DFT results

Calculations on Ra3EuTa2O9 [P-3m1, No. 164] with r2SCAN yield a calculated E_g (insulating spin channel) of 3.98 eV.